First-principles data

Ga2TeS2 in I41md, electrons
functional: r2SCAN+SOC
S (300 K, doping 1e+18 cm⁻³): -514 uV/K
S (300 K, doping 1e+19 cm⁻³): -319 uV/K
S (300 K, doping 1e+20 cm⁻³): -149 uV/K
S (300 K, doping 1e+21 cm⁻³): -49 uV/K